Computed values

DFT (PBEsol) run on NaLi2CrO4 in I-42m finished: cell volume = 177.6 Å³, number of atoms in the cell = 16
r²SCAN+D3(BJ) run on V2Se3SH2 in Pm finished: unit-cell volume (8 atoms) = 115.7 Å³, volume per atom = 14.47 Å³